Calculations on MgCdHgSeTe2 (space group P1) with DFT-PBEsol (remark: doubtful: it relaxed to a cell whose proportions differ from the given one's by over 8%) yield a conventional cell volume (Z = 1) of 189.9 Å³.
With DFT-PBEsol, we obtain for Ba4TiSn2RuO12 (space group R-3m) a unit cell volume (hexagonal axes) of 846.6 Å³, a number of atoms in the cell of 60 and a volume per atom of 14.11 Å³.
Calculations on Co2NiCu2Al5 (space group Cm) with hybrid DFT (HSE06) yield a unit cell volume of 262.6 Å³ and a number of atoms in the cell of 20.
With hybrid DFT (HSE06), we obtain for BaSr2MgSi2O8 (space group P-3m1) a cell volume (Z = 1) of 183.7 Å³ and a volume per atom of 13.12 Å³.
Calculations on KIn2Br3 (space group Immm) with DFT-PBEsol yield a volume of the unit cell (12 atoms) of 415.5 Å³.
Calculations on ZnSnO2 (space group P4mm) with PBE+D3(BJ) yield a unit-cell volume of 67.09 Å³ and a number of formula units Z of 1.
Calculations on Ti3GaC (space group Pm-3m) with BEEF-vdW yield a volume of the unit cell of 72.17 Å³ and a number of atoms in the cell of 5.
Calculations on ZrPtGa (space group P6_3/mmc) with hybrid DFT (HSE06) yield a conventional cell volume (Z = 2) of 102.9 Å³.
Calculations on Bi3As5Te6 (space group Pm) with N12 yield a cell volume (14 atoms) of 409.7 Å³.
With PET-OMat-S+D3(BJ) (machine-learned potential), we obtain for Zn5S2Se2Te (space group R3m) a volume of the conventional unit cell (hexagonal axes) of 672.5 Å³, a number of formula units Z of 3 and a volume per atom of 22.42 Å³.
With DFT (r2SCAN), we obtain for LuRhO3 (space group Pnma) a cell volume V (Z = 4) of 222.4 Å³ and a volume per atom of 11.12 Å³.
With r²SCAN+rVV10, we obtain for LaAlGe (space group I4_1md) a cell volume (Z = 4) of 280.0 Å³.
Calculations on NbS2 (space group P6_3/mmc) with r²SCAN+rVV10 yield a conventional cell volume of 232.3 Å³ and a number of formula units Z of 4.
Calculations on C49 TiSi2 with DFT-PBE yield a unit cell volume (12 atoms) of 173.4 Å³.
With DFT (r2SCAN), we obtain for InAl2GaPSb3 (space group Cm) a cell volume V of 450.7 Å³, a number of formula units Z of 2 and a volume per atom of 28.17 Å³.
With DFT-PBEsol, we obtain for KMgSbBr2Cl4 (space group C2) a unit cell volume (Z = 2) of 554.0 Å³.
Calculations on Mg6LaZr (space group P4/mmm) with PET-OMat-S (machine-learned potential) yield a cell volume V of 192.3 Å³ and a number of atoms in the cell of 8.
With hybrid DFT (HSE06), we obtain for CuSe3Br (space group Pmna) a unit cell volume (20 atoms) of 539.2 Å³.
With r²SCAN+rVV10, we obtain for Cd3P2 (space group P4_2/nmc) a cell volume V of 234.0 Å³, a number of formula units Z of 2 and a volume per atom of 23.40 Å³.
With DFT (r2SCAN), we obtain for V10Ge5C6 (space group P-6m2) a unit cell volume (Z = 1) of 241.9 Å³ and a volume per atom of 11.52 Å³.
Calculations on Mn5Al2 (space group R-3m) with hybrid DFT (HSE06) (remark: doubtful) yield a unit-cell volume (hexagonal axes, Z = 3) of 340.5 Å³.
Calculations on Sc5S2 (space group C2/c) with SevenNet-0 (machine-learned potential) yield a conventional cell volume (Z = 4) of 547.1 Å³ and a volume per atom of 19.54 Å³.
With r²SCAN+rVV10, we obtain for Nb4Pb2C3 (space group P-3m1) a cell volume (Z = 1) of 145.2 Å³ and a volume per atom of 16.13 Å³.
Calculations on MgSc2Se2Te2 (space group P1) with DFT (r2SCAN) yield a volume of the conventional unit cell (Z = 1) of 233.8 Å³.